{"compound": "ScPt5As", "space_group": "P4/mmm, tetragonal", "method": "HSE", "elastic stiffness constant C33 [GPa]": 325.9, "elastic stiffness constant C44 [GPa]": 79.82, "ν_VRH": 0.323, "longitudinal wave speed cL in a polycrystal [km/s]": 4.498, "transverse elastic wave velocity in the polycrystal [km/s]": 2.298, "ΘD (elastic) [K]": 303.8}